Computed values

formula & functional & remark & vibrational entropy at 300 K [k_B per atom] & zero-point energy [meV/atom] \\
\hline
non-crystalline Ti$_{0.61}$Pb$_{0.39}$O$_{1.61}$ & r2SCAN+rVV10 & a learned potential made the glass & 2.80 & 63.2 \\
a-Co$_{0.59}$Fe$_{0.3}$Nb$_{0.11}$ & r²SCAN & a learned potential made the glass & 3.62 & 35.8 \\
amorphous Si45Al23Zn21Ba11 oxide & r2SCAN+rVV10 & a learned potential made the glass & 2.10 & 88.4 \\
a-Fe$_{0.77}$P$_{0.16}$C$_{0.07}$ & r²SCAN & a learned potential made the glass & 3.26 & 43.4 \\
a-Co$_{0.34}$Fe$_{0.29}$Ta$_{0.13}$B$_{0.24}$ & r²SCAN & a learned potential made the glass & 3.05 & 49.8 \\
amorphous Ti62Pb38 oxide & r2SCAN+rVV10 & a learned potential made the glass & 2.78 & 63.7 \\
non-crystalline Si–C–H (46 at.% Si, 46 at.% C and 8 at.% H, 2.660 g/cc) & r2SCAN+rVV10 & a learned potential made the glass & 1.21 & 112 \\
amorphous Fe56Co20B16Ta8 & r²SCAN & a learned potential made the glass & 3.21 & 44.9 \\
non-crystalline Si–H (89 at.% Si and 11 at.% H, 2.263 g/cc) & r2SCAN+rVV10 & a learned potential made the glass & 2.29 & 75.2 \\
amorphous SiO₂-MgO-Y₂O₃ (molar ratio 77.7:16:6.4) & r2SCAN+rVV10 & a learned potential made the glass & 1.82 & 96.1 \\
non-crystalline Al$_{0.58}$B$_{0.23}$Si$_{0.19}$O$_{1.595}$ & r2SCAN+rVV10 & a learned potential made the glass & 1.61 & 103 \\
non-crystalline Si$_{0.58}$Mg$_{0.42}$O$_{1.58}$ & r2SCAN+rVV10 & a learned potential made the glass & 1.77 & 93.9 \\